Calculated properties

compound; space group; system; functional; remark; thermopower S with 1e+18 carriers/cm³ at 900 K [μV/K]; thermopower S with 1e+19 carriers/cm³ at 900 K [μV/K]; thermopower S with 1e+20 carriers/cm³ at 900 K [μV/K]; thermopower S with 1e+21 carriers/cm³ at 900 K [μV/K]
RhAs3; Im-3; electrons; r2SCAN+SOC; The undoped crystal's own electrons and holes change the coefficient by 10 μV/K or more up to 10²⁰ per cm³ at 300 K, up to 10²⁰ at 600 K and up to 10²⁰ at 900 K, and the second set's often at heavier doping and lower temperature too. Those values, of which some even have their sign reversed, hang on the gap, and on giving electrons and holes the same relaxation time. r2SCAN can close a real gap. HSE06 gives these bands a gap of 0.04 eV; 30; 18; -104; -163